rhombohedral tricalcium tungstate (#148) by PBEsol → cell volume V (hexagonal axes, 60 atoms) 826.3 Å³, volume per atom 13.77 Å³
AuNiSn2 (P-6m2) by PBE → conventional cell volume 163.1 Å³, number of formula units Z 2
hexagonal Ga$_2$AlN$_3$ (#186) by WC → unit cell volume 134.6 Å³, number of atoms in the cell 12
orthorhombic CaCeZr$_2$O$_7$ (#74) by PBE → unit cell volume (Z = 4) 602.3 Å³, volume per atom 13.69 Å³